First-principles data

amorphous W71Al29 by DFT (r2SCAN) (remark: a learned potential made the glass; some cells are partly ordered; not converged) → thermopower at 300 K 1.2 μV/K
amorphous W58Ta37Y5 by DFT (r2SCAN) (remark: a learned potential made the glass; some cells are partly ordered; not converged) → thermopower at 300 K -1.2 μV/K